Compound; Symmetry; Case; Method; Binding energy of a single interstitial O atom [eV]; V(host + one O atom) − V(host) [Å^3]; Change in total magnetization of the cell upon insertion of one O atom [μ_B]
Ta3Al2N; No. 213; interstitial oxygen atom (O_i); DFT-PBEsol; 2.01; 7.8; 0.00